Calculated properties

Ca1 O4 Zn3 (Cm, #8), V_O, site 2a at 0.31 0 0.29, in the growth that favours it most; r2SCAN with HSE06 band edges (remark: further charges may be stable); formation energy (charge +2, Fermi level at VBM) -3.93 eV; formation energy (charge 0, Fermi level at VBM) 1.12 eV
ordered Sc₀.₂₅Ga₀.₇₅N (Cm, #8), V_N, site 2a at 0.06 0 0.71, in the growth that favours it most; r2SCAN with HSE06 band edges (remark: further charges may be stable); formation energy (charge +3, Fermi level at VBM) -2.13 eV; formation energy (charge +2, Fermi level at VBM) -1.50 eV; formation energy (charge +1, Fermi level at VBM) -0.59 eV; formation energy (charge 0, Fermi level at VBM) 2.12 eV; formation energy (charge -1, Fermi level at VBM) 5.26 eV; formation energy (charge -2, Fermi level at VBM) 8.88 eV